Calculated properties

InGeSe (space group R-3m), wavelength: 850; HSE06 with independent particles; independent-particle optical dielectric constant from the HSE06 band structure: 8.89